Task: estimate the phonons at Γ and the response to a field (r2SCAN+rVV10) result for Tl2InGaTe4 in P4/nbm (temperature: 600, bands: hse06, carriers: electrons, doping: 19).
Answer: static permittivity, as AMSET was given it 32.6 and polar phonon's effective energy 9 meV

Task: estimate the phonons at Γ and the response to a field (r2SCAN) result for Ag4GeO4 (silver orthogermanate) in P42/n.
Answer: static permittivity, as AMSET was given it 8.9 and polar phonon's effective energy 32 meV

Task: estimate the phonons at Γ and the response to a field (r2SCAN) result for SrZrN2 in R-3m.
Answer: static permittivity, as AMSET was given it 178.0 and polar phonon's effective energy 66 meV

Q: What does phonons at Γ and the response to a field (r2SCAN) give for Li2CdCl4 in P4122 (temperature: 600, bands: hse06, carriers: electrons, doping: 19)?
A: The static permittivity, as AMSET was given it is 7.1 and the polar phonon's effective energy is 36 meV.